DFT results

r2SCAN+U predicts that NiV2O5 (Cc) has a magnetic moment of 0.00 μB/formula unit.
r2SCAN gives YScO3 (No. 161) a magnetic moment of 0.00 μB/formula unit.
r2SCAN predicts that Ni5PdTe8 (No. 216) has a magnetic moment of 0.89 μB/formula unit.
PBEsol predicts that Ti2CoCu (P4/mmm) has a magnetic moment of 0.37 μB/formula unit.
r2SCAN predicts that Na3In2 (No. 199) has a magnetic moment of 0.00 μB/formula unit.
r2SCAN predicts that YPS (P4/nmm) has a magnetic moment of 0.00 μB/formula unit.
r2SCAN+rVV10 predicts that CsSbB2O6 (Cc) has a magnetic moment of 0.00 μB/formula unit.
r2SCAN+rVV10 gives CoSbSe (P2/m) a magnetic moment of 0.19 μB/formula unit.
r2SCAN predicts that Zr2Co2In (No. 127) has a magnetic moment of 0.00 μB/formula unit.
r2SCAN+rVV10 predicts that CsPbI3 (No. 123) has a magnetic moment of 0.00 μB/formula unit.
r2SCAN gives TmScMn2C2 (No. 115) (remark: 4f moments left out) a magnetic moment of 0.00 μB/formula unit.
r2SCAN gives ZrNiH3 (No. 63) a magnetic moment of 0.00 μB/formula unit.